First-principles data

r2SCAN+rVV10 run on AuSn2GeTe4 (#10) finished: interband ε2 (0.5 eV) = 28, interband ε2 (0.75 eV) = 68, interband ε2 (1 eV) = 80, interband ε2 (1.25 eV) = 61, interband ε2 (1.5 eV) = 44, interband ε2 (2 eV) = 34
r2SCAN+rVV10 run on Ba2CuAgN (P21/m) finished: interband ε2 (3 eV) = 6.4, interband ε2 (5 eV) = 3.7
r²SCAN run on Ti3PtO (#140) finished: interband ε2 (3 eV) = 15, interband ε2 (5 eV) = 9.9
r²SCAN run on MgPd3Pt2 (#11) finished: interband ε2 (0.5 eV) = 121, interband ε2 (0.75 eV) = 69, interband ε2 (1 eV) = 48, interband ε2 (1.25 eV) = 36, interband ε2 (1.5 eV) = 24, interband ε2 (2 eV) = 17